First-principles data

[r2SCAN, harmonic, at constant volume] CoGa2Al6 in P-62m, hexagonal: harmonic heat capacity at 298 K by r2SCAN = 204.3 J/(mol K)
[PBEsol+DMFT] BaNbAs2O8 in P-3m1, trigonal: electronic heat capacity coefficient γ = 36.72 mJ/(mol K²)
[r²SCAN] CaNi5B2 in Immm: energy above hull = 36 meV/atom, cohesive energy = 5.01 eV/atom, states at Fermi level = 0.41 per eV per atom, unenhanced Sommerfeld coefficient = 7.76 mJ/(mol K²), density = 6.65 g/cm³
[PBEsol+DMFT] IrRhZnGa in F-43m, cubic: electronic heat capacity coefficient γ = 2.508 mJ/(mol K²)
[r2SCAN, harmonic, at constant volume] Mo2BC in Cmcm, orthorhombic: harmonic heat capacity at 298 K by r2SCAN = 72.8 J/(mol K)
[r²SCAN] Co7Ga in Fm-3m: energy above hull = 50 meV/atom, cohesive energy = 4.49 eV/atom, states at Fermi level = 0.78 per eV per atom, unenhanced Sommerfeld coefficient = 14.72 mJ/(mol K²), density = 8.96 g/cm³
[PBEsol+DMFT] NbPtSi in Pnma, orthorhombic, (010) surface, film 5.7 angstroms in thickness: electronic heat capacity coefficient γ = 7.914 mJ/(mol K²)
[PBEsol+DMFT] Ti2Nb2C3 in R-3m, rhombohedral: electronic heat capacity coefficient γ = 7.917 mJ/(mol K²)